Simulation summary

r2SCAN+rVV10 gives Ba2ZnP2 in Ibam a C_V at 50 K of 47.5 J/(mol K), a C_V at 100 K of 86.5 J/(mol K), a C_V at 200 K of 112.0 J/(mol K), a C_V at 298 K of 118.5 J/(mol K), a C_V at 600 K of 123.0 J/(mol K) and a C_V at 1000 K of 124.0 J/(mol K). DFT-r2SCAN gives RuAsP in #10 a vibrational entropy S_vib at T = 50 K of 2.4 J/(mol K), a vibrational entropy S_vib at T = 100 K of 14.7 J/(mol K), a vibrational entropy S_vib at T = 200 K of 45.3 J/(mol K), a vibrational entropy S_vib at T = 298 K of 69.9 J/(mol K), a vibrational entropy S_vib at T = 600 K of 118.5 J/(mol K) and a vibrational entropy S_vib at T = 1000 K of 156.0 J/(mol K). DFT-r2SCAN gives RhZr6Ge2 in #189 a distance to the convex hull of 51 meV per atom, a cohesive energy of 5.94 eV per atom, a density of states at the Fermi energy of 1.17 per eV per atom, a γ_band of 24.84 mJ/(mol K²) and a volumetric mass density of 7.29 g/cm3. r2SCAN, quasi-harmonic to first order, at constant pressure, with the electrons' part, if any gives K2Al2O(OH)6 in Aea2 a C_p(300 K) from r2SCAN of 253 J/(mol K).